Simulation summary

In experiments on Ta2O5 (phase not stated) at ambient pressure, the density is 8.2 g/cm³ (printed as specific gravity). Within DFT (PBEsol), orthorhombic Ta$_{2}$O$_{5}$ (tantalum(V) oxide) [Cmmm] (P = 4.5 GPa) is found to have a lattice constant a of 3.819 Å, a lattice constant b of 12.93 Å, a lattice constant c of 3.845 Å, a ρ$_{calc}$ of 7.729 g/cc, an average distance from each atom to its closest neighbor of 1.924 Å and a shortest O nearest-neighbour distance of 1.892 Å. Within hybrid DFT (HSE06), hexagonal In$_{3}$RhCa$_{3}$Ge$_{2}$ [P-62m] is found to have a calculated bandgap of 0.0 eV. Within DFT (r2SCAN), the Sc$_{2}$Pt/InGaP$_{2}$(001) interface is found to have an interface energy of -0.77 J m⁻². monoclinic PtGeO$_{4}$ [C2/m] was studied in r2SCAN+rVV10, where its heat capacity per unit mass at constant volume and 298 K equals 0.311 kJ/(kg K). monoclinic FeMn$_{3}$B$_{3}$C [Pm] (+1.6% isotropic strain within the (001) plane) was studied in HISS, where its magnetization M equals 1.4 μ_B/atom. Within DFT (r2SCAN), monoclinic In$_{3}$Ir$_{2}$La$_{3}$ [C2/m] is found to have a hyperbolic bandwidth of 0.00 eV and a mean imaginary part of the interband dielectric function from 800 to 2500 nm of 33. monoclinic Pd$_{4}$Ni$_{3}$Fe [C2/m] was studied in DFT (r2SCAN), where its formation energy equals 0.0 eV/atom. rhombohedral Ga$_{2}$Rh$_{2}$Mg$_{3}$ [R-3m] was studied in DFT (r2SCAN), where its Fermi-level density of states equals 0.43 per eV per atom. Neutral V$_{\mathrm{Se}}$ (site 2 of 3) in triclinic NaPSe$_{3}$ [P-1] (supercell of 30 atoms) was studied in DD-PBE0, where its calculated largest energy gap near the Fermi level equals 1.776 eV and its calculated electronic gap between occupied and empty levels equals 1.776 eV. RhTeS2 [C2/m] was studied in HISS, where its frequency of the lowest Γ-point optical mode (negative values denote imaginary frequencies) equals -40.65 cm-1. P-type carriers in monoclinic Zn(HSeO$_{3}$)$_{2}$·2H$_{2}$O [P2$_{1}$/c] was studied in r2SCAN + spin-orbit coupling (remark: The holes are so heavy that they may hop rather than move in bands, which the calculation assumes), where its thermopower at 900 K for a doping level of 1e+18 cm⁻³ equals 864 uV/K, its thermopower at 900 K for a doping level of 1e+19 cm⁻³ equals 666 uV/K, its thermopower at 900 K for a doping level of 1e+20 cm⁻³ equals 468 uV/K and its thermopower at 900 K for a doping level of 1e+21 cm⁻³ equals 269 uV/K. glassy 85.2In$_{2}$O$_{3}$-14.8HfO$_{2}$ (mol%) was studied in DFT (r2SCAN) (remark: a learned potential made the glass), where its DC dielectric constant equals 17.102.